{"formula": "LuGe", "sg": "Cmcm", "xc": "PBEsol", "mean atomic volume [Å^3/atom]": 20}
{"formula": "Cs3K2TcO6", "sg": "C2/m", "xc": "HSE06", "calculated smallest direct band-gap energy E_g,dir [eV]": 2.80, "bandgap calculated with spin–orbit coupling (SOC) [eV]": 2.78}
{"formula": "LaYRh2Ge4", "sg": "Immm", "xc": "r2SCAN", "principal EFG component V_zz at the La site [×10²¹ V/m²]": 7.34, "electric field gradient asymmetry η at the lanthanum nucleus": 0.92, "magnitude of the La quadrupole coupling constant [MHz]": 36.6, "highest pure quadrupole resonance frequency of lanthanum [MHz]": 7.11, "principal EFG component V_zz at the Y site [×10²¹ V/m²]": -2.45, "electric field gradient asymmetry η at the yttrium nucleus": 0.16}
{"formula": "LuInCl6", "sg": "C2/c", "xc": "HSE06+D3", "calculated E_gap [eV]": 5.3}
{"formula": "Cr2As(100) slab", "sg": "P4/nmm", "case": "terminated by Cr2As over Cr2As", "xc": "r2SCAN", "azimuthally averaged tensile surface stress [N/m]": 0.6}
{"formula": "Li6LaAs3", "sg": "R3m", "case": "temperature: 1200", "xc": "PET-MAD, by classical dynamics at 300 K", "α_L(300 K) from MD with a universal MLIP [×10⁻⁶ K⁻¹]": 23.2}
{"formula": "K2RhTe3O12", "sg": "R-3m", "xc": "HSE06", "calculated E_gap [eV]": 1.7}
{"formula": "MnFeB", "sg": "C2/m", "xc": "the RPA on formation and cohesion (on r2SCAN's orbitals)", "atomisation energy per atom within the random phase approximation (RPA) [eV per atom]": 4.32}
{"formula": "LiY5Mo2O12", "sg": "Cm", "xc": "r2SCAN+U", "largest on-site spin moment (sphere-integrated) [μ_B]": 0.92, "E(best non-AM order) − E(best AM order) [meV per magnetic atom]": -1.8}
{"formula": "Ta2NbAl9", "sg": "Fmmm", "xc": "PBEsol", "frequency of the lowest Γ-point optical mode (negative values denote imaginary frequencies) [cm^-1]": 107.3}
{"formula": "C6H15BrN3NaO3", "sg": "P31c", "xc": "r2SCAN+rVV10", "ab-plane effective electron mass [m₀]": 0.53, "m_e*[001] [m₀]": 0.73}
{"formula": "Mn3ZnC", "sg": "Pm-3m", "xc": "r2SCAN", "Fermi-level density of states [per eV per atom]": 0.38}